First-principles data

r2SCAN+rVV10 run on ordered RbI0.5Br1.5 (space group P42/nmc) finished: hole mass (along c) = 0.13 m_e
r2SCAN+U run on PdNi2Li2O6 (space group C2/m) finished: hole mass (along b) = 2.9 m_e, hole mass (at 15° from [10−1]) = 3.1 m_e, hole mass (at 15° from [101]) = 5.9 m_e
r2SCAN run on BeCuCsS2 (space group Cmme) finished: hole mass (along a) = 0.31 m_e, hole mass (along c) = 1.4 m_e
r2SCAN+rVV10 run on C11H10ClNO2S (space group P-1) finished: hole mass (along a) = 1.4 m_e, hole mass (at 9° from the normal to the ac plane) = 21 m_e
r2SCAN+rVV10 run on C6H7NO3S (space group Pca21) finished: hole mass (along c) = 11 m_e, hole mass (along a) = 14 m_e
r2SCAN+rVV10 run on Rb2PbP2S6 (space group R-3m) finished: hole mass (in the ab plane) = 0.31 m_e, hole mass (along c) = 0.10 m_e
r2SCAN+rVV10 run on BaBr4 (space group P-1) finished: hole mass (at 4° from b) = 0.83 m_e, hole mass (at 24° from [10−1]) = 2.4 m_e, hole mass (at 23° from [101]) = 8.8 m_e
r2SCAN+U run on Ta2CrZn2O8 (space group C2/c) finished: hole mass (along b) = 7.3 m_e, hole mass (at 15° from [10−1]) = 33 m_e